According to rVV10+SOC, hexagonal vanadium(IV) telluride [P6$_{3}$mc, No. 186] (remark: another spin order may be lower) has a net magnetic moment of 1.18 μB/formula unit.